With PET-OMat-S (machine-learned potential), we obtain for ReMoO$_6$ (space group #123) a volume of the unit cell of 110.1 Å³, a number of atoms in the cell of 8 and a volume per atom of 13.77 Å³.
Calculations on Li$_3$AgBr$_3$I (space group #8) with r2SCAN+SOC yield a volume of the unit cell (16 atoms) of 447.1 Å³.
With PET-OMat-S+D3(BJ) (machine-learned potential), we obtain for BaSr$_3$SbBr$_5$ (space group #44) a volume of the unit cell (Z = 2) of 735.9 Å³.
Calculations on alpha-BaCu$_2$Se$_2$ with r2SCAN+rVV10 yield a volume of the unit cell (20 atoms) of 425.6 Å³.
With r²SCAN, we obtain for NbNiGe (space group #62) a volume of the unit cell of 169.6 Å³ and a number of atoms in the cell of 12.
Calculations on CuZnSe$_2$ (space group #160) with PET-OMAD-S (machine-learned potential) yield a volume of the unit cell (hexagonal axes) of 251.5 Å³ and a number of atoms in the cell of 12.
With LDA, we obtain for CaCu$_2$O$_2$ (space group #141) a volume of the unit cell of 246.1 Å³, a number of formula units Z of 4 and a volume per atom of 12.30 Å³.
Calculations on Cs$_6$AmS$_4$ (space group #186) with r2SCAN+rVV10 yield a volume of the unit cell (22 atoms) of 874.7 Å³ and a volume per atom of 39.76 Å³.